{"formula": "Sc₂C(0001) (P-3m1) with a Sn(101) (I4₁/amd) overlayer", "xc": "r2SCAN+rVV10", "ideal work of separation [J/m²]": 2.85, "shortest interfacial contact distance [Å]": 3.02, "work function of Sn minus that of Sc₂C [eV]": 0.13}
{"formula": "SrN₂O₆(111) (Pa-3) with a MgF₂(101) (P4₂/mnm) overlayer, coincidence cell 2", "xc": "r2SCAN+rVV10", "ideal work of separation [J/m²]": 0.589, "shortest interfacial contact distance [Å]": 2.02, "interface dipole barrier [eV]": -1.00}